Computed values

Crystal, Symmetry, Functional, Result
Ba5Cr3O13, P21, r2SCAN+U, electron m* (∥ b) 43 m₀
C10H16Cl3N5Os, C2/c, r2SCAN+rVV10, m_e* at 21° from [10−1] 18 m₀; m_e* at 21° from [101] 31 m₀
K2CuGeBr5, Cmc21, r2SCAN+rVV10, electron mass parallel to the a-axis 0.27 m₀; electron effective mass m_e* along the c direction 1.6 m₀
C4H5AgN4S2, P-1, r2SCAN+rVV10, electron effective mass in a direction tilted 10 degrees from the a axis 1.8 m₀; m_e* at 20° from [1−11] 3.2 m₀; m_e* at 23° from [011] 16 m₀
CrGeS3, P21/m, r2SCAN+rVV10, electron m* (∥ b) 1.8 m₀; electron effective mass at 6° from the normal to the bc plane 2.9 m₀; conduction-band effective mass at 6° from the c axis 11 m₀
C12H12BiCl3N2, P-1, r2SCAN+rVV10, m_e* along [110] 1.1 m₀; m_e* at 4° from [1−10] 2.0 m₀; electron mass 2° off the ab-plane normal 9.0 m₀
Np2O2Te, I4/mmm, r2SCAN, m_e* (∥ ab) 2.3 m₀; electron effective mass m_e* along the c direction 2.8 m₀
CaAl2Cl8, I41/acd, r2SCAN+rVV10, m_e* (∥ ab) 0.48 m₀; electron effective mass m_e* along the c direction 0.51 m₀